Computed values

At the r²SCAN+rVV10 level, PbCaGeCl6 in P42nm shows a Vzz at the Ca nucleus of 0.85 ×10²¹ V/m², an asymmetry parameter η of the Ca EFG tensor of 0.31, an unsigned quadrupole coupling constant (QCC) of Ca of 0.839 MHz, a highest pure quadrupole resonance frequency of calcium of 0.178 MHz, a Vzz at the Pb nucleus of -5.74 ×10²¹ V/m² and an asymmetry parameter η of the Pb EFG tensor of 0.65.
At the HISS level, thallium bismuth sulfide in R3m (on the lattice of TlBiSe2) shows a wavenumber of the lowest-lying optical phonon at the Brillouin zone centre (negative if imaginary) of -26.88 cm-1.
At the HSEsol level, CsBiHgS3 in Cmcm shows a formation enthalpy of -0.63 eV per atom.
At the EAM (force field) level, Pt8Cu in I4/mmm shows a compression modulus of 280 GPa.
According to r²SCAN+rVV10 with HSE06 band edges, PrOI(001) (P4/nmm) on a RuTe2(100) (Pa-3) substrate (remark: 4f levels left out) has a ΔEv (PrOI relative to RuTe2) of -1.21 eV and a ΔEc (PrOI relative to RuTe2) of 2.41 eV.
At the r²SCAN+rVV10 level, Ni(111) on CoSi(001) (FeSi structure) shows a metal–substrate distance of 1.82 Å.
At the HSE06 level, N on Si's site next to interstitial C in diamond cubic Si in Fd-3m shows an Eb (N_Si^+ + C_i^0 ⇌ (N_Si–C_i)^+, positive = bound) of 3.30 eV, an Eb (N_Si^0 + C_i^0 ⇌ (N_Si–C_i)^0, positive = bound) of 3.33 eV and an Eb (N_Si^- + C_i^0 ⇌ (N_Si–C_i)^-, positive = bound) of 3.28 eV.
According to r²SCAN, SrCaYAgSe4 in P2/m has an a of 7.208 Å, a b lattice parameter of 4.209 Å, a cell length c of 7.360 Å, a calculated density of 5.048 g/cm3, a mean nearest-neighbour distance of 2.916 Å and a lattice angle β of the conventional cell of 109.4 deg.
According to r²SCAN, BeSiSbP in Cc has a compression modulus of 78 GPa.
According to r²SCAN, Y3WAl3Ge2 in P-62m has a magnetic moment of 0.00 Bohr magnetons per atom.
At the r²SCAN level, AlCa2F7 in Pnma shows a modulus of elasticity in shear of 21.1 GPa, a Young's modulus (Y) of 58.1 GPa, a transverse contraction ratio of 0.38, a calculated density of 3.12 g/cm3, a B of 77.7 GPa and an elastic anisotropy index Aᵁ of 17.
According to r²SCAN+rVV10, VSi2C3 in Cmc21 (Cmc21 order with 44% unlike pairs) has a magnetic moment of 0.17 Bohr magnetons per atom.
According to r²SCAN+rVV10, a-GeSiSeS (atomic ratio Ge:Si:Se:S = 5:26:56:13) (remark: a learned potential made the glass) has a high-frequency relative permittivity (ε∞) of 4.75 and a static relative permittivity of 6.18.
At the r²SCAN with HSE06's shift level, a-Si–Ca–B–O–N (24.7 at.% Si, 10.9 at.% Ca, 6.3 at.% B, 35.5 at.% O and 22.7 at.% N) (remark: a learned potential made the glass) shows a computed Tauc-plot optical bandgap of 5.454 eV and a refractive index at 633 nm of 1.735.
According to HSE06, Cu3Er2RbS5(001) in Cmcm (S-terminated, with Er beneath, from the bulk band edges) (remark: 4f levels left out) has a valence band maximum below the vacuum level of 4.89 eV.
At the r²SCAN+rVV10 shifted to the HSE06 gap level, NbRb2CsTe4 in I-42m shows a static index of refraction (electronic only) of 2.38, an optical dielectric constant of 5.66, a refractive index at 589 nm of 2.90, a long-wavelength birefringence of 0.019, an optical birefringence at 589 nm of 0.051 and a direct absorption edge (α = 1 μm⁻¹) of 1.79 eV.